{"compound": "monoclinic Mn₄TiO₈", "space_group": "C2/m", "method": "r2SCAN+U", "density [g/cm³]": 4.68}
{"compound": "cubic Ac₂PdGe", "space_group": "Fm3̄m", "method": "DFT-r2SCAN", "density [g/cm³]": 9.16, "energy above competing phases [meV/atom]": 139, "cohesive energy [eV/atom]": 4.49, "states at Fermi level [per eV per atom]": 0.201}
{"compound": "monoclinic KCrWF₇", "space_group": "Cm", "method": "r2SCAN+U", "density [g/cm³]": 4.93, "energy above competing phases [meV/atom]": 116}
{"compound": "monoclinic SbBr₂F", "space_group": "Cm", "method": "optB86b-vdW", "density [g/cm³]": 4.45, "energy above competing phases [meV/atom]": 27}
{"compound": "rhombohedral Ac₃Ir", "space_group": "R3m", "method": "DFT-r2SCAN", "density [g/cm³]": 8.90, "cohesive energy [eV/atom]": 4.85}
{"compound": "monoclinic BaThBr₆", "space_group": "C2/c", "method": "r2SCAN+rVV10", "density [g/cm³]": 4.84, "energy above competing phases [meV/atom]": 61, "cohesive energy [eV/atom]": 4.32}
{"compound": "cubic Cr₃Sn", "space_group": "Pm3̄n", "method": "DFT-PBEsol", "density [g/cm³]": 8.613, "mean distance to the nearest neighbour [Å]": 2.436, "lattice constant a [Å]": 4.731, "mean distance from the Sn site to its 12 nearest neighbours [Å]": 2.645}
{"compound": "orthorhombic Pd₃Bi₂P", "space_group": "Cmc2₁", "method": "DFT-r2SCAN", "density [g/cm³]": 10.74, "energy above competing phases [meV/atom]": 42, "cohesive energy [eV/atom]": 3.70, "states at Fermi level [per eV per atom]": 0.37}
{"compound": "NaLi2AlF6", "space_group": "R3", "method": "DFT-r2SCAN", "density [g/cm³]": 2.96, "energy above competing phases [meV/atom]": 36, "cohesive energy [eV/atom]": 4.73}
{"compound": "monoclinic Tm₂Ir₃PtB₄", "space_group": "C2", "method": "DFT-PBE", "density [g/cm³]": 13.10, "energy above competing phases [meV/atom]": 72, "states at Fermi level [per eV per atom]": 0.38}
{"compound": "tetragonal LaMg₂H₇", "space_group": "P4₁2₁2", "method": "DFT-r2SCAN", "density [g/cm³]": 3.29, "energy above competing phases [meV/atom]": 11, "cohesive energy [eV/atom]": 2.79, "measured": "density 3.349 g/cm³"}
{"compound": "K2AgTaS4", "space_group": "Fddd", "method": "DFT-PBE", "density [g/cm³]": 3.52, "energy above competing phases [meV/atom]": -1, "cohesive energy [eV/atom]": 4.13}
{"compound": "hexagonal ScBeGe", "space_group": "P6₃/mmc", "method": "DFT-r2SCAN", "density [g/cm³]": 4.50, "cohesive energy [eV/atom]": 4.55, "states at Fermi level [per eV per atom]": 0.42}
{"compound": "hexagonal lutetium(III) chloride", "space_group": "P6₃/mmc", "method": "r2SCAN+D4", "density [g/cm³]": 3.65, "energy above competing phases [meV/atom]": 112, "measured": "LuCl3 (monoclinic, C2/m): density 3.98 g/cm³ (298 K, X-ray density)"}
{"compound": "tetragonal MoFe₆Al", "space_group": "P4/mmm", "method": "DFT-r2SCAN", "density [g/cm³]": 7.68, "energy above competing phases [meV/atom]": 113, "cohesive energy [eV/atom]": 4.65, "states at Fermi level [per eV per atom]": 0.73}
{"compound": "cubic MgAg₂In", "space_group": "Fm3̄m", "method": "DFT-PBE", "density [g/cm³]": 7.60, "energy above competing phases [meV/atom]": -5, "cohesive energy [eV/atom]": 2.38, "states at Fermi level [per eV per atom]": 0.21}
{"compound": "rhombohedral Ca₂Mn₃O₈", "space_group": "R3̄m", "method": "r2SCAN+rVV10", "density [g/cm³]": 4.16, "energy above competing phases [meV/atom]": 41, "cohesive energy [eV/atom]": 5.43}
{"compound": "triclinic AgHg₂Au₃S₄", "space_group": "P1̄", "method": "r2SCAN+rVV10", "density [g/cm³]": 8.88, "energy above competing phases [meV/atom]": 2, "cohesive energy [eV/atom]": 2.99}
{"compound": "rhombohedral bismuth trioxide", "space_group": "R3̄c", "method": "r2SCAN+rVV10", "density [g/cm³]": 9.80, "cohesive energy [eV/atom]": 4.04, "measured": "Bi2O3 (P21/c): cohesive energy 3.61 eV per atom (heats of formation); Bi2O3 (α (bismite), P21/c): density 9.371 g/cm³ (298 K, X-ray density)"}
{"compound": "orthorhombic Cs₄AuSb", "space_group": "Cmcm", "method": "DFT-r2SCAN", "density [g/cm³]": 4.99, "energy above competing phases [meV/atom]": 41, "cohesive energy [eV/atom]": 1.90}
{"compound": "AcMgSnH", "space_group": "P4/nmm", "method": "r2SCAN+rVV10", "density [g/cm³]": 6.78, "cohesive energy [eV/atom]": 3.60, "states at Fermi level [per eV per atom]": 0.031}
{"compound": "tetragonal LiNi₄O₅", "space_group": "I4/m", "method": "DFT-r2SCAN", "density [g/cm³]": 6.13, "energy above competing phases [meV/atom]": 29, "cohesive energy [eV/atom]": 4.74, "states at Fermi level [per eV per atom]": 0.29}
{"compound": "monoclinic cesium thorate", "space_group": "C2/m", "method": "DFT-r2SCAN", "density [g/cm³]": 6.75, "energy above competing phases [meV/atom]": -6, "cohesive energy [eV/atom]": 5.33, "measured": "Cs2ThO3 (cubic): density 6.349 g/cm³ (theoretical (X-ray) density)"}
{"compound": "MgNiGeO4", "space_group": "Imma", "method": "DFT-r2SCAN", "density [g/cm³]": 5.08, "energy above competing phases [meV/atom]": 65, "cohesive energy [eV/atom]": 5.07}